LDA run on ordered Cs₀.₅K₀.₅HI₂ [#97] finished: reciprocal of the direction-averaged inverse hole effective mass = 0.731 m_e, arithmetic mean of the Voigt and Reuss shear moduli = 4.19 GPa, Hill Young's modulus EH = 11.40 GPa, elastic constant C11 = 21.26 GPa, elastic constant C12 = 17.38 GPa
r²SCAN run on RhZnIn [#63] finished: σ_abs/V for a small spherical nanoparticle in water at λ = 400–700 nm = 21 μm²/μm³, σ_abs/V for a small spherical nanoparticle in water at λ = 700–1350 nm = 6.4 μm²/μm³
r2SCAN+rVV10 shifted to the HSE06 gap run on Rb₄NaCuO₂Se [#123] finished: calculated optical absorption onset relative to Eg = 0.83 eV, direct optical absorption onset E_onset at 10 μm⁻¹ = 3.84 eV, direct absorption coefficient at 589 nm = 0.00 per μm, ideal solar conversion efficiency of a 0.5 micron thick PV cell without phonon-assisted absorption = 4.0 %
r²SCAN run on NpOsPN [#129] finished: absorptive part of the interband relative permittivity at 0.5 eV = 34, absorptive part of the interband relative permittivity at 0.75 eV = 21, absorptive part of the interband relative permittivity at 1 eV = 14, absorptive part of the interband relative permittivity at 1.25 eV = 15, absorptive part of the interband relative permittivity at 1.5 eV = 16, absorptive part of the interband relative permittivity at 2 eV = 16
r2SCAN with HSE06 band edges run on pyrite-type RuS2 [Pa-3], N on S's site finished: number of unpaired electrons per defect of charge +1 = 0.00, number of unpaired electrons per defect of charge 0 = 1, number of unpaired electrons per defect of charge -1 = 0.00
HSE06 run on Ba2ScAlTe5 [Cmc21] finished: calculated Eg = 1.66 eV
PET-MAD-S 1.6 (machine-learned potential) run on MgYZnGa [#216] finished: arithmetic mean of the Voigt and Reuss shear moduli = 27.05 GPa, Hill Young's modulus EH = 70.74 GPa, elastic constant C11 = 96.84 GPa, elastic constant C12 = 43.39 GPa, elastic constant C44 = 27.28 GPa, Voigt-Reuss-Hill Poisson ratio ν_VRH = 0.307
r²SCAN run on YPtF₇ [#14] finished: SOC-corrected cohesive energy = 4.58 eV/atom